DFT results

CaCrPa2O8 in Cmmm was studied in r²SCAN, where its unit cell volume (Z = 2) equals 327.6 Å³ and its volume per atom equals 13.65 Å³.
TaZrW2C3 in R3m, No. 160 was studied in GGA-PBEsol, where its unit cell volume (hexagonal axes, Z = 3) equals 253.7 Å³.
Within r²SCAN, ScMgAg4 in Cmmm is found to have a unit-cell volume of 217.9 Å³ and a number of atoms in the cell of 12.
Within BLYP, La2P in Pnnm is found to have a cell volume V (Z = 2) of 210.6 Å³.
Cs2SiH6 in Fm-3m, No. 225 was studied in PET-OMAD-S (machine-learned potential), where its volume of the conventional unit cell (36 atoms) equals 585.4 Å³ and its volume per atom equals 16.26 Å³.
layered lithium chromite in R-3m, No. 166 was studied in r²SCAN+U, where its unit cell volume (hexagonal axes, Z = 3) equals 104.8 Å³.
Ti4Pd4Cu4Ga2AlIn in I-42m, No. 121 was studied in PET-OMAD-S (machine-learned potential), where its volume of the unit cell equals 459.3 Å³ and its number of atoms in the cell equals 32.
Within r²SCAN+rVV10, BaCuInP2 in I-4m2, No. 119 is found to have a conventional cell volume (10 atoms) of 221.3 Å³ and a volume per atom of 22.13 Å³.